Calculated properties

Formula & Space group & Theory & Bulk resistivity × MFP, basal plane [10⁻¹⁶ Ω m²] & out-of-plane (c-axis) ρλ product [10⁻¹⁶ Ω m²] \\
\hline
Hf₂Al & I4/mmm, #139 & DFT (r2SCAN) & 13.18 & 41.94 \\